1. Mg6In8Ga [R-3]: DFT-r2SCAN elastic constant (C11) 60.8 GPa, elastic constant (C12) 30.2 GPa, elastic constant (C13) 31.9 GPa, elastic constant (C33) 64.7 GPa, elastic constant (C44) 10.8 GPa, elastic constant (C14) -1.1 GPa
2. Tb2 Tl1 [Pmmn, no. 59]: DFT-r2SCAN elastic constant (C11) 96.1 GPa, elastic constant (C12) 25.7 GPa, elastic constant (C13) 60.7 GPa, elastic constant (C22) 103 GPa, elastic constant (C23) 27.7 GPa, elastic constant (C33) 100 GPa
3. Fe1 Ru2 W1 [P4/mmm, no. 123]: DFT-r2SCAN elastic constant (C11) 360 GPa, elastic constant (C12) 161 GPa, elastic constant (C13) 274 GPa, elastic constant (C33) 368 GPa, elastic constant (C44) 185 GPa, elastic constant (C66) 161 GPa
4. F3 O1 Sb1 [P-1, no. 2]: r2SCAN+rVV10 elastic constant (C45) -2.2 GPa, elastic constant (C46) -0.1 GPa, elastic constant (C56) 3.1 GPa
5. Ag1 Pd3 Sr4 [Pmm2, no. 25]: DFT-r2SCAN elastic constant (C11) 58.7 GPa, elastic constant (C12) 31.2 GPa, elastic constant (C13) 24.9 GPa, elastic constant (C22) 62.1 GPa, elastic constant (C23) 33.1 GPa, elastic constant (C33) 59.1 GPa
6. Hg2 In1 K1 S4 [I222, no. 23]: r2SCAN+rVV10 elastic constant (C11) 85.6 GPa, elastic constant (C12) 23.7 GPa, elastic constant (C13) 18.1 GPa, elastic constant (C22) 36.3 GPa, elastic constant (C23) 16.2 GPa, elastic constant (C33) 26.4 GPa
7. MnFeTi2O6 [P1]: r2SCAN+U elastic constant (C45) 0.0 GPa, elastic constant (C46) 5.7 GPa, elastic constant (C56) -6.8 GPa
8. Ca5Al2Si3O14 [C2/c]: DFT-r2SCAN elastic constant (C46) -24.1 GPa
9. C11H15N3O5 [P-1, no. 2]: r2SCAN+rVV10 elastic constant (C24) 0.5 GPa, elastic constant (C25) -0.1 GPa, elastic constant (C26) -1.5 GPa, elastic constant (C34) -10.7 GPa, elastic constant (C35) -2.9 GPa, elastic constant (C36) 1.3 GPa
10. Pt6 Sb1 Sn1 [P4/mmm, no. 123]: DFT-r2SCAN elastic constant (C11) 269 GPa, elastic constant (C12) 183 GPa, elastic constant (C13) 186 GPa, elastic constant (C33) 268 GPa, elastic constant (C44) 47.2 GPa, elastic constant (C66) 44.7 GPa
11. Cu5 Ge2 [R-3m, no. 166]: DFT-r2SCAN elastic constant (C11) 178 GPa, elastic constant (C12) 126 GPa, elastic constant (C13) 73.4 GPa, elastic constant (C33) 225 GPa, elastic constant (C44) 21.6 GPa, elastic constant (C14) -22.4 GPa
12. Al3 Ba1 Mg9 [C2/m, no. 12]: DFT-r2SCAN elastic constant (C46) 0.7 GPa
13. V2Se9 [C2/c]: r2SCAN+rVV10 elastic constant (C11) 50.6 GPa, elastic constant (C12) 10.5 GPa, elastic constant (C13) 14.7 GPa, elastic constant (C22) 28.2 GPa, elastic constant (C23) 9.3 GPa, elastic constant (C33) 48.9 GPa
14. B1 La1 Ni2 [P6_222, no. 180]: DFT-r2SCAN elastic constant (C11) 191 GPa, elastic constant (C12) 101 GPa, elastic constant (C13) 107 GPa, elastic constant (C33) 140 GPa, elastic constant (C44) 40.1 GPa
15. AlPO4 [C2]: DFT-r2SCAN elastic constant (C46) 0.6 GPa
16. Ag1 Ba1 F7 Fe1 [Cc, no. 9]: r2SCAN+U elastic constant (C11) 101 GPa, elastic constant (C12) 28.5 GPa, elastic constant (C13) 26.6 GPa, elastic constant (C22) 70.2 GPa, elastic constant (C23) 42.7 GPa, elastic constant (C33) 51.8 GPa
17. N1 Nb1 O3 Sr2 [Cmcm, no. 63]: DFT-r2SCAN elastic constant (C11) 238 GPa, elastic constant (C12) 96.8 GPa, elastic constant (C13) 84.9 GPa, elastic constant (C22) 213 GPa, elastic constant (C23) 71.8 GPa, elastic constant (C33) 239 GPa
18. Ba5 O1 Se4 [I4, no. 79]: r2SCAN+rVV10 elastic constant (C11) 82.0 GPa, elastic constant (C12) 24.0 GPa, elastic constant (C13) 14.3 GPa, elastic constant (C33) 82.6 GPa, elastic constant (C44) 15.5 GPa, elastic constant (C66) 24.7 GPa
19. Ba(OH)I·4H2O [P-1, no. 2]: r2SCAN+rVV10 elastic constant (C45) 0.1 GPa, elastic constant (C46) 0.5 GPa, elastic constant (C56) -0.7 GPa
20. B2 Cl1 O4 Pr1 [P-1, no. 2]: DFT-r2SCAN elastic constant (C44) 21.2 GPa, elastic constant (C55) 17.9 GPa, elastic constant (C66) 58.7 GPa, elastic constant (C14) 3.7 GPa, elastic constant (C15) -1.0 GPa, elastic constant (C16) 6.6 GPa
21. Ga1 La1 Mg2 [Cmcm, no. 63]: DFT-r2SCAN elastic constant (C11) 92.1 GPa, elastic constant (C12) 25.9 GPa, elastic constant (C13) 47.3 GPa, elastic constant (C22) 109 GPa, elastic constant (C23) 20.7 GPa, elastic constant (C33) 56.2 GPa
22. Al1 Au8 Mg2 [Immm, no. 71]: DFT-r2SCAN elastic constant (C11) 170 GPa, elastic constant (C12) 97.1 GPa, elastic constant (C13) 91.4 GPa, elastic constant (C22) 141 GPa, elastic constant (C23) 116 GPa, elastic constant (C33) 146 GPa
23. C14H10N4O6Zn [P-1, no. 2]: r2SCAN+rVV10 elastic constant (C11) 37.3 GPa, elastic constant (C12) 11.6 GPa, elastic constant (C13) 18.0 GPa, elastic constant (C22) 21.0 GPa, elastic constant (C23) 8.0 GPa, elastic constant (C33) 30.3 GPa
24. Rh2 Si4 Y3 [C2/m, no. 12]: DFT-r2SCAN elastic constant (C44) 64.2 GPa, elastic constant (C55) 54.0 GPa, elastic constant (C66) 91.7 GPa, elastic constant (C15) 15.0 GPa, elastic constant (C25) 0.0 GPa, elastic constant (C35) -25.9 GPa